Formula & Symmetry & Case & Functional & Absolute Seebeck coefficient S(T = 600 K) at doping level N = 1e+18 cm⁻³ [μV K⁻¹] & Absolute Seebeck coefficient S(T = 600 K) at doping level N = 1e+19 cm⁻³ [μV K⁻¹] & Absolute Seebeck coefficient S(T = 600 K) at doping level N = 1e+20 cm⁻³ [μV K⁻¹] \\
\hline
NaGe$_2$N$_3$ & Cmc2$_1$, No. 36 & electrons in the conduction band & HSE06 with spin–orbit coupling & -422 & -230 & -79 \\